Computed values

Formula	Space group	Method	Result
Pb3IF5	P21/m	PBE	cell volume (Z = 2) 387.9 Å³
K2NaTaO8	I-42m	r²SCAN	cell volume (Z = 2) 334.5 Å³; volume per atom 13.94 Å³